Simulation summary

Formula  Case  Functional  Phonon frequency below which 50% of the heat is carried [1/cm]  Phonon frequency below which 90% of the heat is carried [1/cm]
phenakite (Be₂O₄Si)  at a temperature of 600 K  r²SCAN  126  295